Simulation summary

When monoclinic CaLaN3 [Cm] is calculated with r²SCAN, the mean atomic volume is 15.3 Å^3/atom.

We ran r²SCAN on orthorhombic La2YZnS5 [Cmc21] and found that its unscreened plasma frequency is 2.49 eV, its RMS Fermi velocity is 5.58 ×10⁵ m/s, its ρλ is 45.9 ×10⁻¹⁶ Ω m², its lowest Drude plasma frequency is 1.04 eV, its largest principal plasma frequency is 3.27 eV and its electrical resistivity times electron mean free path (ρ·λ) for transport along the best axis is 27.4 ×10⁻¹⁶ Ω m².

When delafossite YCuO2 [R-3m] (-2% uniaxial strain along [11-20]) is calculated with r²SCAN+D3(BJ), the minimum optical phonon frequency ω_min at the Γ point (imaginary modes negative) is 126.5 cm^-1, the mean electronic dielectric constant ε_∞ is 4.671 and the polarization-averaged long-wavelength refractive index is 2.161.

We ran r²SCAN with spin–orbit coupling on conduction electrons in colquiriite-type LiCaGaF6 and found that its maximum power factor divided by relaxation time at 300 K is 3.1 ×10¹⁰ W/(m K² s).

When the rhombohedral Cu14Zn9Si3 (11-20) surface [R3m] is calculated with r²SCAN, the E_surf is 1.19 J/m².

We ran PBEsol+DMFT at 600 K with a fixed double counting, paramagnetic on cubic TiCo7 [Fm-3m] and found that its band gap of the paramagnetic state from DMFT is 0.0 eV, its effective mass enhancement from dynamical mean-field theory is 1.86, its Sommerfeld coefficient γ per formula unit from DMFT is 56.2 mJ/(mol K²), its largest equal-time local moment along one axis in DMFT is 1.62 μB and its largest PM-state long-lived site magnetic moment along one axis calculated with DMFT is 0.60 μB.

When trigonal CsCdAsBr6 [P312] is calculated with HSE, the theoretical band gap is 3.93 eV.

When tetragonal Sr2RhCoN [P4/mmm] is calculated with r²SCAN, the electronic density of states near the Fermi level (within about 0.2 eV) is 0.397 states/eV per atom, the spin polarization near the Fermi level is -2.05 %, the G_H is 35.50 GPa, the E_Hill is 90.66 GPa, the elastic stiffness c11 is 108.5 GPa and the elastic stiffness c12 is 21.24 GPa.